Calculated properties

| Formula | Symmetry | Method | Result |
|---|---|---|---|
| AgTlSe2 | No. 122 | PET-OMat-S (machine-learned potential) | unit cell volume 484.6 Å³; number of formula units Z 4 |
| Sc3Zr | No. 11 | PBEsol | unit cell volume 185.9 Å³; number of atoms in the cell 8; volume per atom 23.23 Å³ |
| TiWSi4 | No. 12 | PBEsol | volume of the unit cell (Z = 4) 336.1 Å³ |
| Zn2HfSiO6 | No. 146 | PBEsol | cell volume V (hexagonal axes, 60 atoms) 605.8 Å³ |
| Th2AlSn | No. 225 | r2SCAN | cell volume V (Z = 4) 446.9 Å³ |
| HfSnS4 | No. 7 | MACE-MPA-0 (machine-learned potential) | conventional cell volume 246.5 Å³; number of formula units Z 2 |
| SrY2O4 | Fd-3m | SevenNet-l3i5 (machine-learned potential) | unit cell volume (56 atoms) 958.8 Å³ |
| RhZrSbSe5 | Pnma | r2SCAN+rVV10 | conventional cell volume (32 atoms) 789.4 Å³ |
| BaSrCaSeO6 | No. 216 | PET-OMAD-S+D3(BJ) (machine-learned potential) | conventional cell volume (Z = 4) 515.1 Å³ |
| ThRu2Ga2 | No. 139 | MS2 | unit-cell volume 177.3 Å³; number of atoms in the cell 10; volume per atom 17.73 Å³ |
| VTaCO | No. 187 | PBEsol | volume of the unit cell (Z = 1) 46.05 Å³ |
| V4RhPtB4 | No. 47 | r2SCAN | volume of the unit cell (Z = 1) 101.8 Å³ |